RbMnPuO6 in P312
functional: r2SCAN+U
magnitude of the Mn spin magnetic moment with spin-orbit coupling: 2.58 μ_B
magnitude of the Pu spin magnetic moment with spin-orbit coupling: 1.24 μ_B
total spin mag. moment incl. SO coupling: 3.95 μB per formula unit

Hf4Pb2C3 in P-6m2
functional: r²SCAN
theoretical bandgap energy: 0.00 eV

Ag2IrCl6 in R-3
functional: HSE
theoretical bandgap energy: 0.14 eV

KPbMnBr5 in C2/c
functional: r2SCAN+U+rVV10
magnetic moment: 0.00 μB per atom

Na4O(CO3) in P1
functional: r²SCAN
theoretical bandgap energy: 2.29 eV

YAu4Sn2 in R-3m
functional: r²SCAN
unscreened Drude plasma energy: 5.35 eV
smallest principal Drude plasma energy ħω_p: 4.43 eV
position of the lowest plasmon resonance: 11.39 eV
localised surface plasmon Q factor (−ε_1/ε_2) for 633 nm light: 1.2
solar absorptance of an opaque sample: 29 %
T_lum (film thickness 10 nm): 39 %

Mg3AlSn2 in Cmmm
functional: r²SCAN
remark: elastically unstable
second-order elastic constant C44: -3.7 GPa
second-order elastic constant C55: 19.8 GPa
second-order elastic constant C66: 20.2 GPa

GaAlSbAs in R3m
functional: r2SCAN+rVV10
average volume per atom: 25.8 Å³/atom

CsKPaCl6 in P-31c
functional: r2SCAN+rVV10
valence-band separation E_v1 − E_v2 within the VBM spin channel: 0.00 eV
absolute VBM↑–VBM↓ separation: 3.00 eV

Hg2GeSe4 in I-4
functional: HSE06+SOC
undoped conductivity σ along lattice vector a divided by scattering time τ at 600 K: 5.1e-05 ×10¹⁸ per Ω m s
undoped conductivity σ along lattice vector a divided by scattering time τ at 900 K: 0.0043 ×10¹⁸ per Ω m s
σ_cc/τ at zero doping and T = 600 K: 4.5e-05 ×10¹⁸ per Ω m s
σ_cc/τ at zero doping and T = 900 K: 0.0037 ×10¹⁸ per Ω m s

SnGe6Se3Te4 in R3m, +1.5% equibiaxial strain in (0001), other strain components zero
functional: rev-vdW-DF2
theoretical direct band gap: 0.468 eV

cuprite Cu2O, sodium hopping between interstitial positions, 1+ charge state
functional: RPA+ on HSE06's orbitals
remark: this method missed its lab check
migration energy E_m for 3D transport: 0.18 eV

cubic Laves phase ScCo2
functional: r²SCAN
real part of the dielectric function at 633 nm: -7.0
ε″(633 nm): 22

RbInVBr6 in P-31c
functional: r2SCAN+U+rVV10
formation energy relative to the convex hull: 25 meV atom⁻¹
density ρ: 3.94 g cm⁻³

Pt3SO3 in R-3c
functional: r²SCAN
average volume per atom: 14.1 Å³/atom

film of Ba5Sb4(100) on BaSe(100)
functional: r2SCAN+rVV10
W_sep: 0.507 J m-2
shortest interatomic distance across the interface: 3.27 Å
interface dipole Δ: 1.25 eV

La2AlN3 in C2/c
functional: r²SCAN
max. polar LO freq.: 888 cm⁻¹

Na2ZrGe2O7(001) surface in P-1, NaO termination above GeO2
functional: r²SCAN
occupied surface-state level above the bulk VBM: 1.17 eV
mean of the two principal surface stresses (tension positive): 0.0 N/m

Ti4TaAl5 in P4/mmm, -0.8% equibiaxial strain in (001)
functional: r²SCAN
cell length a: 2.790 Å
c-axis lattice parameter: 20.58 Å
density ρ: 5.258 g cm⁻³
⟨d_NN⟩: 2.790 Å
minimum first-shell coordination distance d_min of Ta: 2.790 Å
longest Ta–X distance (X = first-shell neighbor): 2.883 Å

Bi2Ge2S5 in Pnma
functional: r2SCAN+rVV10
electron DOS mass: 0.84 m₀
m*_DOS,h: 1.93 m₀
smallest splitting between the lowest and next conduction bands near the conduction band minimum: 0.00 eV
lightest principal electron mass: 0.34 m₀
effective electron mass m_n* in the direction of largest mass: 0.82 m₀
energy of the lowest opposite-spin conduction state above the conduction band minimum: 0.00 eV

AuBiTe in C2/c
functional: r2SCAN+D3(BJ)-ATM
average volume per atom: 28.7 Å³/atom

Ga3B2As5 in I-4m2
functional: r2SCAN+rVV10
average volume per atom: 18.7 Å³/atom

NaPuWO4(SeO4) in I-4
functional: r2SCAN+U
n(Se 4p) per atom summed over filled states: 1.4
barycentre of the filled part of the Se 4p band referenced to the valence band edge E_v: -8.05 eV
n(O 2p) per atom summed over filled states: 4.8
barycentre of the filled part of the O 2p band referenced to the valence band edge E_v: -4.49 eV

Rb2LiAsO4 in Cmc21, n-type conduction
functional: HSE06+SOC
Seebeck coefficient at 300 K and a carrier concentration of 1e+18 cm⁻³: -391 uV/K
Seebeck coefficient at 300 K and a carrier concentration of 1e+19 cm⁻³: -202 uV/K
Seebeck coefficient at 300 K and a carrier concentration of 1e+20 cm⁻³: -62 uV/K